DFT results

BiPO₄(10-10)/CuGaS₂(101) junction; r2SCAN+rVV10; shortest distance across: 1.85 Å
I41/a BaAu2O4(112) on P42/mnm NiF2(110); r2SCAN+rVV10; shortest distance across: 1.88 Å
NbP(001)/ThSe(100) junction; r2SCAN+rVV10; shortest distance across: 2.57 Å
P-3m1 NiTe2(0001) on R-3 CrCl3(0001); r2SCAN+rVV10; shortest distance across: 3.57 Å; interface dipole: -0.39 eV
Pd₂Si(10-10)/Li₂S(110) junction; r2SCAN+rVV10; shortest distance across: 2.36 Å; interface dipole: 1.21 eV
I4/mmm Mn2Au(001) on F-43m SiC(110); r2SCAN+rVV10; shortest distance across: 1.98 Å; interface dipole: -1.22 eV
ScPt₃(100)/CaS(100) junction; r2SCAN+rVV10; shortest distance across: 2.58 Å; interface dipole: 1.29 eV
SiO₂(100) (P4₁2₁2)/RbLuO₂(10-14) junction; r2SCAN+rVV10; shortest distance across: 1.60 Å